Computed values

DFT (r2SCAN) predicts that KClF$_{6}$ in R$\bar{3}$, no. 148 has a unit cell volume (hexagonal axes, Z = 3) of 331.0 Å³.
DFT-PBEsol gives Sr$_{2}$ZnO$_{2}$ClBr in I4mm, no. 107 a conventional cell volume of 260.1 Å³, a number of atoms in the cell of 14 and a volume per atom of 18.58 Å³.
EAM (force field) gives Fe$_{3}$Ni$_{2}$ in C2/m, no. 12 a volume of the conventional unit cell of 111.1 Å³, a number of formula units Z of 2 and a volume per atom of 11.11 Å³.
SevenNet-0 (machine-learned potential) predicts that Ti$_{5}$NbC$_{3}$ in P31m, no. 157 has a volume of the unit cell (Z = 1) of 120.8 Å³ and a volume per atom of 13.42 Å³.
SevenNet-l3i5+D3(BJ) (machine-learned potential) gives HfS$_{3}$ (hafnium trisulphide) in P2$_{1}$/m, no. 11 a unit cell volume (8 atoms) of 158.6 Å³.
PBE+D3(BJ) gives zinc-blende gallium mononitride a unit cell volume of 95.58 Å³ and a number of atoms in the cell of 8.
DFT (r2SCAN) gives Y2MoN3 in Pm a cell volume V (72 atoms) of 926.6 Å³.
DFT-PBEsol gives KNiCoSe2 in I-4m2 a cell volume of 193.7 Å³ and a number of atoms in the cell of 10.
DFT-PBEsol predicts that WC2 in P63/mmc has a volume of the unit cell (Z = 4) of 110.7 Å³.
rMS-RPBEl predicts that MnGa$_{4}$ in Im$\bar{3}$m, no. 229 has a volume of the unit cell (Z = 2) of 173.1 Å³ and a volume per atom of 17.31 Å³.
DFT-PBE gives SrMg in Cmmm a unit-cell volume of 146.8 Å³ and a number of atoms in the cell of 4.
MACE-MPA-0 (machine-learned potential) gives Ta$_{3}$SbO$_{10}$ in Pm, no. 6 (remark: doubtful) a cell volume V of 199.3 Å³ and a number of atoms in the cell of 14.
DFT-PBE predicts that GaY3N4 in P3m1 has a cell volume (8 atoms) of 133.0 Å³ and a volume per atom of 16.62 Å³.
PET-OMat-S (machine-learned potential) gives ScAl in Fd$\bar{3}$m, no. 227 a conventional cell volume of 314.0 Å³ and a number of formula units Z of 8.
DFT (r2SCAN) gives MnNiAs in P-62m a cell volume V (Z = 3) of 123.2 Å³ and a volume per atom of 13.69 Å³.
DFT (LDA) predicts that Cd2HgSe2Te in P3m1 has a unit cell volume (6 atoms) of 175.3 Å³.
DFT (LDA) gives Pb2CdSnS4 in R-3m a unit cell volume (hexagonal axes, 24 atoms) of 548.8 Å³.
r2SCAN+rVV10 gives MnTi$_{2}$Te$_{6}$ in P$\bar{3}$m1, no. 164 a conventional cell volume of 245.2 Å³, a number of atoms in the cell of 9 and a volume per atom of 27.24 Å³.
DFT (r2SCAN) predicts that Ba$_{3}$Te$_{2}$O$_{9}$ in P6$_{3}$/mmc, no. 194 has a cell volume V of 430.1 Å³, a number of formula units Z of 2 and a volume per atom of 15.36 Å³.
DFT-PBE gives CsNbCl$_{6}$ (caesium hexachloroniobate(V)) in Fm$\bar{3}$m, no. 225 a cell volume V (Z = 4) of 1657 Å³.
r2SCAN+rVV10 predicts that BaSrCdTe$_{3}$ in Pnma, no. 62 has a cell volume V of 861.8 Å³ and a number of atoms in the cell of 24.
TM predicts that Au$_{3}$VTe$_{4}$ in P$\bar{4}$3m, no. 215 has a cell volume of 230.6 Å³ and a number of atoms in the cell of 8.
PET-OMat-S (machine-learned potential) predicts that Cu$_{2}$SSe in P3m1, no. 156 has a cell volume of 222.9 Å³ and a number of atoms in the cell of 12.
DFT (r2SCAN) predicts that Ta$_{2}$O$_{5}$ (tantalum(V) oxide) in Pnma, no. 62 has a conventional cell volume of 499.5 Å³ and a number of formula units Z of 4.